Simulation summary

Q: What does HSE06 + spin-orbit coupling give for electrons as charge carriers in ZnVO₃F (P2₁/m)?
A: The max. power factor/τ (T = 300 K) is 8.8 ×10¹⁰ W/(m K² s), the max. power factor/τ (T = 600 K) is 21 ×10¹⁰ W/(m K² s) and the max. power factor/τ (T = 900 K) is 25 ×10¹⁰ W/(m K² s).

Q: What does r²SCAN+rVV10 shifted to the HSE06 gap give for Cs6Br5Cl (C2/m)?
A: The static index of refraction (electronic only) is 1.61, the high-frequency dielectric constant ε_∞ is 2.60, the n at 589 nm is 1.64, the optical anisotropy Δn in the long-wavelength limit is 0.000, the Δn(589 nm) is 0.000 and the constringence is 39.

Q: What does r²SCAN+U give for NaMnCrCl₆ (P3̄1c)?
A: The shortest Cr–Cl bond length is 2.37 Å, the shortest Mn–Cl bond length is 2.54 Å and the shortest Na–Cl bond length is 2.83 Å.

Task: estimate the r²SCAN and r²SCAN+rVV10 result for Ba₄Ga₄SnSe₁₂ (P4̄2₁c).
Answer: highest infrared-active longitudinal optical mode frequency 286 cm-1

Q: What does r2SCAN give for RbCO₂F (P2₁/m)?
A: The elongation of the equilibrium crystal habit is 1.221, the Wulff shape flatness is 1.6, the relative area of the most exposed facet family in the Wulff construction is 41 %, the average surface energy of the equilibrium crystal shape is 0.10 J/m2, the ΔE_f (5 nm particle) is -1.935 eV atom⁻¹ and the degree of sphericity of the equilibrium crystal habit is 0.82.

Q: What does r2SCAN give for Ba3SrTa4Ir4 (I4mm)?
A: The density of states N(E) averaged over approximately E_F ± 0.4 eV is 0.818 states/eV per atom.

Task: estimate the r²SCAN with HSE06 band edges result for Cl on O's site in LaOS (Cmce) (in the growth that favours it most) (remark: further charges may be stable).
Answer: formation energy at the VBM for charge state +1 1.60 eV

Q: What does r2SCAN give for Pd₁₂AlSb₃ (P4/mmm)?
A: The interband contribution to ε_2 at 3 eV is 12 and the interband contribution to ε_2 at 5 eV is 6.6.